With r2SCAN meta-GGA, we obtain for LiPt$_2$Hg in P4/mmm a resistivity at 300 K of a square wire 8 nm wide in r2SCAN of 18.2 μΩ cm. Calculations on InBN2 in P-4m2 with DFT (PBEsol) yield an elastic Debye temperature of 650.2 K.